Simulation summary

Ta₂WCo (space group Fm-3m, cubic) by MACE-MPA-0 (machine-learned potential) → unit cell volume 251.0 Å³, number of atoms in the cell 16
Nb₂V₃Al (space group R-3m, rhombohedral) by vdW-DF3-opt2 → unit cell volume (hexagonal axes, 18 atoms) 270.6 Å³
Hg₂Cd₃Se₃Te₂ (space group R3m, rhombohedral) by r²SCAN → unit cell volume (hexagonal axes, 30 atoms) 948.3 Å³
PbSnS2 (space group R-3m) by r²SCAN → unit cell volume (hexagonal axes) 305.1 Å³, number of formula units Z 3
half-Heusler YNiBi (space group F-43m, cubic) by PET-OMat-S (machine-learned potential) → unit cell volume 273.0 Å³, number of atoms in the cell 12
HfH (space group P4₂/mmc, tetragonal) by r²SCAN → unit cell volume 49.48 Å³, number of atoms in the cell 4
NaH₅TeO₆ (space group P1, triclinic) by r2SCAN+rVV10 → unit cell volume 114.4 Å³, number of formula units Z 1
Mg2CdZnSe4 (space group I-42m) by revM06 → unit cell volume 412.6 Å³, number of formula units Z 2
Rb₄Ta₃SbO₁₂ (space group R-3m, rhombohedral) by r²SCAN → unit cell volume (hexagonal axes) 912.6 Å³, number of formula units Z 3
Fe₃OsO₈ (space group P-3m1, trigonal) by r2SCAN+U → unit cell volume 128.3 Å³, number of formula units Z 1, volume per atom 10.69 Å³
In₄PBiSb₂ (space group R3m, rhombohedral) by r²SCAN → unit cell volume (hexagonal axes) 804.6 Å³, number of atoms in the cell 24
Bi₄Sb₃Te (space group Pm, monoclinic) by r2SCAN+rVV10 → unit cell volume 260.4 Å³, number of formula units Z 1
Si4C3Ge (space group P-4m2) by PET-OMAD-S (machine-learned potential) → unit cell volume 99.21 Å³, number of atoms in the cell 8
SnSiSe4 (space group P-1) by HSE06+D3(BJ) → unit cell volume 134.4 Å³, number of formula units Z 1
InGaAl₂N₄ (space group P-42m, tetragonal) by PET-OMat-S (machine-learned potential) → unit cell volume (8 atoms) 97.14 Å³
Ta₅Nb₄Pt (space group P4/mmm, tetragonal) by r²SCAN → unit cell volume 177.1 Å³, number of atoms in the cell 10, volume per atom 17.71 Å³